RbCo2CrCl8 (R-3) by r²SCAN+U+rVV10 -> CBM effective mass 26.00 m_e
Mg2STe (P3m1), +1.5% biaxial strain in the (0001) plane by PET-OMAD-S (machine-learned potential) -> lowest optical-branch frequency at the BZ center (negative for an imaginary mode) 60.63 cm⁻¹
Be3Os2Fe (P63/mmc) by HSE -> computed E_gap 0.00 eV
WYN3 (C2/c), W self-interstitial by HSE (remark: further charges may be stable) -> (+6/+4) CTL above the VBM 0.82 eV, (+6/+4) CTL below the CBM 2.55 eV, (+4/+3) CTL above the VBM 0.85 eV, (+4/+3) CTL below the CBM 2.52 eV, (+3/+2) CTL above the VBM 1.82 eV, (+3/+2) CTL below the CBM 1.55 eV
AgPS3 (C2/m) by r²SCAN -> principal component of the electric field gradient at the silver site 8.54 ×10²¹ V/m², silver electric field gradient (EFG) asymmetry parameter 0.02, principal component of the electric field gradient at the phosphorus site -3.69 ×10²¹ V/m², phosphorus electric field gradient (EFG) asymmetry parameter 0.58
stannite SnHgCu2Se4 by TPSSh -> computed E_gap 0.18 eV; vs expt.: band gap 0.17 eV (tetragonal)
protactinium tetrachloride (I41/amd) by r²SCAN+rVV10 -> largest magnetic moment from the spin density integrated over an atomic sphere 0.92 Bohr magnetons
Sr7H12At2 (P-6) by r²SCAN -> m_e* in the ab plane 2.4 m_e, effective electron mass in the c direction 1.8 m_e
Hf3CsSb5 (P6/mmm) by r²SCAN -> cell volume per atom 32.1 A^3/atom
C12H19NOZn (P-1) by r²SCAN+rVV10 shifted to the HSE06 gap -> long-wavelength index of refraction 1.68, electronic dielectric constant 2.84, n at 589 nm 1.72, long-wavelength Δn 0.173, birefringence (λ = 589 nm) 0.195, Abbe's number 30
V(110)/1L α-In2Se3 (octahedral In down) junction by r²SCAN+rVV10 with HSE06 band edges (remark: the sheet didn't stay whole; this method failed a lab check: a barrier's change between two contacts, against spectra) -> electron injection barrier 0.269 eV, hole injection barrier 1.27 eV
CaTe2O5 (P21/c), Te self-interstitial, growth conditions giving the lowest defect formation energy by r²SCAN with HSE06 band edges -> formation energy at the VBM for charge state -2 8.87 eV